DFT results

formula; space group; functional; energy of Mn²⁺'s emission from r2SCAN+U [eV]
Sr2CdTeO6; Fm-3m; r²SCAN+U, scaled to measurement; 2.23
BaCa2Zn3Te2O12; I41/acd; r²SCAN+U, scaled to measurement; 2.34